Mg₃Sc₃Cu₂ (space group P-62m)
functional: PET-OMat-S (machine-learned potential)
unit cell volume (8 atoms): 161.8 Å³

ZrOSe (space group P4/nmm)
functional: r2SCAN meta-GGA
unit cell volume: 90.16 Å³
number of formula units Z: 2